Calculated properties

- cubic AlFeHfRh (F-43m), at a temperature of 300 K: DFT-r2SCAN median MFP of heat-carrying phonons 120 nm, median v_g of heat-carrying phonons 3.0 km/s, median lifetime of the phonons responsible for heat conduction 32 ps
- tetragonal Ir2Si2Th (P4/nmm): DFT-r2SCAN density of electronic states at ε_F 0.53 per eV per atom
- rhombohedral Ag6F12Te (R-3): DFT-r2SCAN density of electronic states at ε_F 0.38 per eV per atom
- rhombohedral CsHoI6Li2 (R-3): r2SCAN+rVV10 nearest-neighbour Li–I distance 2.98 Å, nearest-neighbour Ho–I distance 3.00 Å, nearest-neighbour Cs–I distance 3.81 Å
- trigonal BiHfPTi (P-3m1): DFT-r2SCAN ε″ (interband, 0.5 eV) 60, ε″ (interband, 0.75 eV) 47, ε″ (interband, 1 eV) 34, ε″ (interband, 1.25 eV) 27, ε″ (interband, 1.5 eV) 22, ε″ (interband, 2 eV) 17
- tetragonal AgHgLiS4Si (I-4): DFT-PBEsol minimum optical phonon frequency ω_min at the Γ point (imaginary modes negative) 35.06 1/cm, average high-frequency dielectric constant 6.665, long-wavelength index of refraction (isotropic average) 2.582
- monoclinic Ba3In2P4 (C2/c), p-type transport: HSE06 with spin–orbit coupling Seebeck coefficient (1e+18 cm⁻³ doping, 300 K) 426 μV K⁻¹, Seebeck coefficient (1e+19 cm⁻³ doping, 300 K) 235 μV K⁻¹, Seebeck coefficient (1e+20 cm⁻³ doping, 300 K) 89 μV K⁻¹, Seebeck coefficient (1e+21 cm⁻³ doping, 300 K) 35 μV K⁻¹
- orthorhombic Mg2PdZn (Cmcm): DFT-r2SCAN average volume of magnesium atoms by Bader partitioning 6.6 Å^3, average volume of palladium atoms by Bader partitioning 34.2 Å^3, average volume of zinc atoms by Bader partitioning 20.6 Å^3
- rhombohedral KLuTe2 (R-3m): r2SCAN+rVV10 shifted to the HSE06 gap calculated blueshift of the absorption onset from the bandgap 1.19 eV, direct absorption onset at α = 10 μm⁻¹ 3.23 eV, coefficient of direct absorption for 589 nm light 0.00 per μm, photovoltaic efficiency limit of a 0.5 μm film from direct optical transitions 1.7 %
- Ba2Ag(PO4)2 (C2/m): r2SCAN and HSE06 band center of the strongest IR absorption 913 1/cm, integrated intensity of the strongest infrared absorption band 3027 km/mol, total integrated IR intensity 8384 km/mol, ω_LO,max 1133 1/cm
- tetragonal ordered PbZr0.5Ti0.5O3 (P4mm), Zr on the Ti site (Zr(Ti)), in the growth regime where the defect forms most readily: r2SCAN with HSE06 band edges (remark: further charges may be stable) defect formation energy E^f for a mid-gap Fermi level 0.30 eV
- škáchaite (C2CaCoO6), neutral Ca on the Co site (Ca(Co)), cell size N_atoms = 40: DFT-r2SCAN avg. 1NN radial relaxation around the defect (+ outward, − inward) 0.156 Å, maximum host-atom displacement 0.179 Å
- tetragonal ordered Ge0.3Si0.7 (I-4m2), neutral Si vacancy defect (v(Si)) (site 4 of 4), supercell size: 50 atoms, chemical potential limit: Si-rich: PET-OMat-S (machine-learned potential) ΔE_f 2.5 eV
- AuPb3 (I-42m): G₀W₀@r2SCAN τ_e at 2 eV (G₀W₀) 10.4 fs, single-shot GW inelastic MFP of excited electrons at 2 eV 6.0 nm, single-shot GW inelastic MFP of excited electrons at 5 eV 0.79 nm, G0W0 hole lifetime at 2 eV 7.3 fs, inelastic mean free path (IMFP) of 2 eV holes from G₀W₀ 3.0 nm
- tetragonal TiAl (101) on a hexagonal AlN (11-20) substrate: r2SCAN+rVV10 with HSE06 band edges (remark: this method failed a lab check: a barrier's change between two metals on one substrate) Φ_Bn 2.65 eV, Φ_Bp 2.99 eV
- rhombohedral HfLa2O6Zn (R-3): DFT-r2SCAN minimum optical phonon frequency ω_min at the Γ point (imaginary modes negative) -45.15 1/cm, average high-frequency dielectric constant 4.622, long-wavelength index of refraction (isotropic average) 2.150, linear birefringence (e-ray index minus o-ray index) -0.107
- tetragonal Al7La2Mg (P-4m2): DFT-r2SCAN formation energy -0.4 eV per atom
- MnAlP (Pnma): DFT-r2SCAN reflectance at 450 nm 51 %, reflectance at 550 nm 54 %, reflectance at 633 nm 53 %, reflectance at 650 nm 53 %
- high-temperature Ge3Ru2: HSE06 with spin–orbit coupling undoped electrical conductivity over relaxation time at 600 K 0.0055 ×10¹⁸ per Ω m s, undoped electrical conductivity over relaxation time at 900 K 0.12 ×10¹⁸ per Ω m s
- trigonal Ag2Te (P-3m1): r2SCAN+rVV10 11 component of the elastic stiffness tensor in Voigt notation 96.9 GPa, 12 component of the elastic stiffness tensor in Voigt notation 60.6 GPa, 13 component of the elastic stiffness tensor in Voigt notation 18.0 GPa, 33 component of the elastic stiffness tensor in Voigt notation 37.1 GPa, 44 component of the elastic stiffness tensor in Voigt notation 7.9 GPa, 14 component of the elastic stiffness tensor in Voigt notation 10.2 GPa
- triclinic Cd5S4Te2Zn (P1): Stillinger-Weber (force field) volume per atom 27 Å3/atom
- monoclinic Ba2ClF7Zn2 (P2_1/m): DFT-r2SCAN dE_g/dP 42.8 meV/GPa, calculated hydrostatic deformation potential of the gap (dE_g/dlnV) -2.76 eV, calculated direct band gap deformation potential ∂E_g,dir/∂ln V -2.83 eV, bulk modulus 64.5 GPa
- C0.033Sn0.967 (Fd-3m), random-alloy phase: DFT-r2SCAN volume per atom 34 Å3/atom
- KCl2 (Fm-3m): DFT-r2SCAN (remark: doubtful: it includes the strain energy of another functional's geometry) relative total energy (C2/m phase taken as zero) 379.9 meV atom⁻¹